K7Li6Be6(PF6)F24 (space group R3, no. 146) / r2SCAN+rVV10 / magnetic moment per formula unit 0.00 μB
KFeS2 (space group C2/c, no. 15) / PBE / total spin moment per formula unit 0.00 μB
CdBe4Te5 (space group P2_1, no. 4) / r2SCAN+rVV10 / magnetic moment 0.00 μB per formula unit
Cu2Ti3O8 (space group C2/m) / r²SCAN (remark: other calculations of this phase find no net moment) / magnetic moment per formula unit 2.00 μB
La4Cu6MnS10 (space group P-1, no. 2) / revTPSS / total spin moment 5.00 μB/formula unit
MnS2 (space group P21/c) / PBE / net moment per formula unit 0.00 μB
La2Co5Si4 (space group Fmmm) / r²SCAN / magnetic moment per formula unit 3.90 μB
WSeS (space group P-6m2, no. 187) / r2SCAN+D4 / total magnetic moment 0.00 μB per formula unit